First-principles data

formula, space group, case, functional, result
Co5Sc2Si2Ti, P4/mbm, -, r²SCAN, scandium electric field gradient (V_zz) -2.00 ×10²¹ V/m²; Sc quadrupolar asymmetry parameter η_Q 0.66; absolute value of the nuclear quadrupole coupling constant of scandium 10.6 MHz; frequency of the uppermost Sc NQR line 2.17 MHz; titanium electric field gradient (V_zz) -2.01 ×10²¹ V/m²; Ti quadrupolar asymmetry parameter η_Q 0.00
S4UZr, C2/m, -, r2SCAN+rVV10, N(E_F) including spin-orbit coupling 0.34 per eV per atom
AgCl8Fe2Rb, C2/m, -, r2SCAN+U+rVV10 shifted to the HSE06 gap, static refractive index n(0) 1.84; electronic dielectric constant 3.37; n(589 nm) 1.96; Δn (long-wavelength limit) 0.037; birefringence at 589 nm 0.093; photon energy at which the direct absorption coefficient reaches 1 μm⁻¹ 2.70 eV
C10H10Br6IN2P, C2/m, -, PET-MAD-S 1.6+D3(BJ) (machine-learned potential), cell volume per atom 16 Å3/atom
CeFeSi2, P-1, -, r²SCAN, incompressibility 90 GPa
CoMnRhZn, F-43m, -, r²SCAN, reflectance at a wavelength of 450 nm 54 %; reflectance at a wavelength of 550 nm 56 %; reflectance at a wavelength of 633 nm 58 %; reflectance at a wavelength of 650 nm 58 %
Al6O12Te, R-3, (11-23) surface plane, r²SCAN, surface energy σ 1.7 J/m^2
HfInRhRu, F-43m, -, r²SCAN, elastic tensor component C11 325 GPa; elastic tensor component C12 136 GPa; elastic tensor component C44 110 GPa
Mg3Sr3Zn8, Immm, -, r²SCAN, ratio of absorption cross-section to particle volume for a small sphere suspended in water at wavelengths of 400 to 700 nm 19 μm²/μm³; ratio of absorption cross-section to particle volume for a small sphere suspended in water at wavelengths of 700 to 1350 nm 3.2 μm²/μm³
MnO6TiV2, P1, -, r2SCAN+SOC, spin-only saturation magnetization μ₀M_s 0.11 T
Ga4In2Se3Te3, Cm, "free-standing 2D crystal, 2L", MACE-MPA-0+D3(BJ) (machine-learned potential), energy of cleavage 0.3 J/m^2
ScCrC2, P4/nmm, -, HSE06, computed band gap 0.0 eV